DFT results

[HSE06] Li2Cr2(PO4)3 (space group P-1): calculated lowest direct bandgap = 0.99 eV